formula & symmetry & functional & result \\
\hline
Ag2CdSiSe3S & Cm, monoclinic & r²SCAN and r²SCAN+rVV10 & highest linear electro-optical (Pockels) coefficient 4.45 pm/V; (n³r)_max 80.3 pm/V; maximum electro-optic figure of merit n³r/ε (ε along the field) 8.13 pm/V \\
KSrMnCl6 & C2/c & r²SCAN+U+rVV10 & average volume per atom 29.1 Å³ per atom \\
YGaN2 & P3m1, trigonal & DFT-LDA & electron effective mass 0.23 m_e \\
Ti2NbAl3 & Cmmm, orthorhombic & r2SCAN meta-GGA & main component Vzz of the EFG tensor at Ti 2.90 ×10²¹ V/m²; electric field gradient asymmetry η at the titanium nucleus 0.03; absolute value of the nuclear quadrupole coupling constant of titanium 17.3 MHz; position of the highest-frequency peak in the titanium NQR spectrum 3.71 MHz; main component Vzz of the EFG tensor at Nb 4.18 ×10²¹ V/m²; electric field gradient asymmetry η at the niobium nucleus 0.19 \\